| compound | space group | functional | result |
|---|---|---|---|
| La2AgZn16 | R3m | r²SCAN | unscreened Drude plasma frequency ħω_p 3.60 eV; energy of the lowest plasmon mode 12.20 eV; negative of the ratio of the real to the imaginary part of the permittivity at 633 nm 0.18; solar absorptance αs (opaque) 33 %; visible light transmission (VLT) through a 10 nm film 14 %; hyperbolic bandwidth 0.00 eV |
| strontium lanthanum telluride (SrLaTe2) | R-3m | r²SCAN+rVV10 | unscreened Drude plasma frequency ħω_p 3.56 eV; smallest principal value of unscreened ħω_p 3.13 eV; energy of the lowest plasmon mode 10.20 eV; solar absorptance αs (opaque) 68 %; visible light transmission (VLT) through a 10 nm film 83 %; hyperbolic bandwidth 0.00 eV |
| scandium vanadium silicide (ScVSi) | P4/nmm | r²SCAN | unscreened Drude plasma frequency ħω_p 3.37 eV; smallest principal value of unscreened ħω_p 2.56 eV; energy of the lowest plasmon mode 17.23 eV; solar absorptance αs (opaque) 46 %; visible light transmission (VLT) through a 10 nm film 22 %; hyperbolic bandwidth 0.00 eV |
| NiIr5Zn6 | Cmmm | r²SCAN | unscreened Drude plasma frequency ħω_p 6.17 eV; smallest principal value of unscreened ħω_p 5.77 eV; energy of the lowest plasmon mode 19.97 eV; negative of the ratio of the real to the imaginary part of the permittivity at 633 nm 0.27; solar absorptance αs (opaque) 35 %; visible light transmission (VLT) through a 10 nm film 34 % |
| Ba-Pd-Ag-Sn compound Ba2PdAg3Sn4 | P-4m2 | r²SCAN | unscreened Drude plasma frequency ħω_p 4.67 eV; smallest principal value of unscreened ħω_p 2.35 eV; energy of the lowest plasmon mode 10.95 eV; negative of the ratio of the real to the imaginary part of the permittivity at 633 nm 0.86; solar absorptance αs (opaque) 39 %; visible light transmission (VLT) through a 10 nm film 48 % |
| Mg-Hf-Zr compound MgHfZr6 | P4/mmm | r²SCAN | unscreened Drude plasma frequency ħω_p 3.34 eV; smallest principal value of unscreened ħω_p 2.72 eV; energy of the lowest plasmon mode 7.74 eV; negative of the ratio of the real to the imaginary part of the permittivity at 633 nm 0.39; solar absorptance αs (opaque) 36 %; visible light transmission (VLT) through a 10 nm film 23 % |
| lanthanum zinc indium silicide (La2Zn4InSi3) | P-4m2 | r²SCAN | unscreened Drude plasma frequency ħω_p 3.93 eV; smallest principal value of unscreened ħω_p 2.64 eV; energy of the lowest plasmon mode 13.66 eV; solar absorptance αs (opaque) 40 %; visible light transmission (VLT) through a 10 nm film 18 %; hyperbolic bandwidth 0.00 eV |
| Ru-Rh-Pd compound RuRh5Pd2 | I4/mmm | r²SCAN | unscreened Drude plasma frequency ħω_p 6.46 eV; smallest principal value of unscreened ħω_p 5.57 eV; energy of the lowest plasmon mode 8.80 eV; negative of the ratio of the real to the imaginary part of the permittivity at 633 nm 1.1; solar absorptance αs (opaque) 17 %; visible light transmission (VLT) through a 10 nm film 11 % |
| Sc6WTe2 | P-62m | r²SCAN | unscreened Drude plasma frequency ħω_p 2.02 eV; smallest principal value of unscreened ħω_p 1.90 eV; energy of the lowest plasmon mode 15.65 eV; solar absorptance αs (opaque) 48 %; visible light transmission (VLT) through a 10 nm film 29 %; hyperbolic bandwidth 0.00 eV |
| terbium tungsten boride (Tb3WB7) | Cmcm | r²SCAN | unscreened Drude plasma frequency ħω_p 1.58 eV; smallest principal value of unscreened ħω_p 1.43 eV; energy of the lowest plasmon mode 18.88 eV; solar absorptance αs (opaque) 54 %; visible light transmission (VLT) through a 10 nm film 31 %; hyperbolic bandwidth 0.00 eV |
| Pd-Pt-Zn compound PdPt12Zn3 | P4/mmm | r²SCAN | unscreened Drude plasma frequency ħω_p 4.90 eV; smallest principal value of unscreened ħω_p 4.68 eV; negative of the ratio of the real to the imaginary part of the permittivity at 633 nm 0.74; solar absorptance αs (opaque) 27 %; visible light transmission (VLT) through a 10 nm film 21 %; hyperbolic bandwidth 0.00 eV |
| La-Mg-Pt-Al compound LaMgPt2Al | I-4m2 | r²SCAN | unscreened Drude plasma frequency ħω_p 4.79 eV; smallest principal value of unscreened ħω_p 4.21 eV; energy of the lowest plasmon mode 12.29 eV; negative of the ratio of the real to the imaginary part of the permittivity at 633 nm 0.71; solar absorptance αs (opaque) 35 %; visible light transmission (VLT) through a 10 nm film 41 % |